Calculated properties

When BaSrS2 (R-3m) is calculated with r²SCAN+rVV10, the bulk over shear modulus is 1.65, the longitudinal sound speed is 4.75 km/s, the transverse sound speed is 2.75 km/s, the mean sound speed is 3.05 km/s, the Debye temperature is 293 K and the minimum lattice thermal conductivity is 0.59 W/(m K).

We ran r²SCAN+rVV10 on InScZnSe₃ (Cmcm) and found that its bulk over shear modulus is 1.90, its longitudinal sound speed is 3.37 km/s, its transverse sound speed is 1.88 km/s, its mean sound speed is 2.09 km/s, its Debye temperature is 215 K and its minimum lattice thermal conductivity is 0.48 W/(m K).